Simulation summary

Within r2SCAN, Br2 F1 K1 (space group P6̄m2) is found to have a unit cell volume of 126.2 Å³ and a number of atoms in the cell of 4. Within optPBE-vdW, Be1 Cd6 Te7 (space group R3) is found to have a volume of the unit cell (hexagonal axes) of 1437 Å³ and a number of atoms in the cell of 42.